First-principles data

| crystal | symmetry | method | onset of direct absorption at 1 per μm [eV] | calculated onset above band gap [eV] | onset of direct absorption at 10 per μm [eV] | direct absorption at 589 nm [per μm] | efficiency of an ideal solar cell 0.5 μm thick by direct absorption [%] |
|---|---|---|---|---|---|---|---|
| La2 O5 Se1 | Pc, monoclinic | r²SCAN shifted to the HSE06 gap | 5.24 | 0.28 | 5.91 | 0.00 | 0.0 |
| Ba4 Ga1 O8 Ta1 | Cmmm, orthorhombic | r²SCAN shifted to the HSE06 gap | 5.04 | 0.20 | 5.72 | 0.00 | 0.0 |
| Ca1 H2 Mn2 Na1 O12 P3 | C2/c, monoclinic | r²SCAN+U shifted to the HSE06 gap | 6.21 | 0.92 | 7.63 | 0.00 | 0.0 |
| C7H9N | C2/c | r²SCAN+rVV10 shifted to the HSE06 gap | 4.94 | 0.22 | 5.00 | 0.00 | 0.0 |
| Br1 C1 La2 N3 | Cmmm, orthorhombic | r²SCAN shifted to the HSE06 gap | 3.44 | 0.80 | 4.25 | 0.00 | 1.1 |
| C<sub>22</sub>H<sub>36</sub>N<sub>2</sub>O<sub>8</sub>S<sub>2</sub> | P-1, triclinic | r²SCAN+rVV10 shifted to the HSE06 gap | 3.97 | 0.00 | 3.99 | 0.00 | 0.0 |
| Ba1 O8 Si2 U1 | Cmcm, orthorhombic | r²SCAN shifted to the HSE06 gap | 4.97 | 0.35 | 5.46 | 0.00 | 0.0 |
| Bi1 Cl6 Li1 Na2 | R3, rhombohedral | r²SCAN+rVV10 shifted to the HSE06 gap | 5.08 | 0.04 | 5.13 | 0.00 | 0.0 |
| monoclinic LiYO<sub>2</sub> | P2<sub>1</sub>/c, monoclinic | r²SCAN shifted to the HSE06 gap | 6.00 | 0.20 | 6.85 | 0.00 | 0.0 |
| Bi10 O24 Se3 | C2, monoclinic | r²SCAN shifted to the HSE06 gap | 4.20 | 0.29 | 4.75 | 0.00 | 0.0 |
| C<sub>19</sub>H<sub>15</sub>ClN<sub>4</sub>O | Cc, monoclinic | r²SCAN+rVV10 shifted to the HSE06 gap | 3.58 | 0.00 | 3.68 | 0.00 | 0.9 |
| RbSrSbCl6 | P312 | r²SCAN shifted to the HSE06 gap + SOC | 4.09 | 0.02 | 4.18 | 0.00 | 0.0 |
| Ce1 Rb1 S4 Si1 | P2<sub>1</sub>, monoclinic | r²SCAN+rVV10 shifted to the HSE06 gap | 3.60 | 0.03 | 5.58 | 0.00 | 0.6 |
| Na2Tl3I3Br2 | I4/mmm | r²SCAN+rVV10 shifted to the HSE06 gap | 3.04 | 0.12 | 3.82 | 0.00 | 3.8 |
| CsSrAsBr6 | P312 | r²SCAN+rVV10 shifted to the HSE06 gap | 4.04 | 0.07 | 4.08 | 0.00 | 0.0 |
| C<sub>12</sub>H<sub>9</sub>F<sub>6</sub>N<sub>4</sub>P | P2<sub>1</sub>, monoclinic | r²SCAN+rVV10 shifted to the HSE06 gap | 4.80 | 0.00 | 4.86 | 0.00 | 0.0 |